1. MgNi4Au (F-43m, No. 216): r²SCAN volume of the unit cell (Z = 4) 304.1 Å³
2. GeMo2O7 (P21/c): r2SCAN+rVV10 volume of the unit cell (Z = 4) 426.4 Å³
3. Co3Ru (P-6m2, No. 187): r²SCAN volume of the unit cell (4 atoms) 46.28 Å³, volume per atom 11.57 Å³
4. chalcopyrite AgGaSe2 (I-42d): HSE06 volume of the unit cell (16 atoms) 400.9 Å³
5. Mg14ZnVO16 (P4/mmm, No. 123): r2SCAN+U volume of the unit cell 300.2 Å³, number of atoms in the cell 32, volume per atom 9.380 Å³
6. P2O5 (I2_13, No. 199): r²SCAN volume of the unit cell 486.6 Å³, number of formula units Z 4, volume per atom 17.38 Å³
7. Cu2Ga2Al (P-3m1, No. 164): PBEsol volume of the unit cell 73.45 Å³, number of atoms in the cell 5
8. rock-salt TaC (Fm-3m): r²SCAN volume of the unit cell 89.19 Å³, number of atoms in the cell 8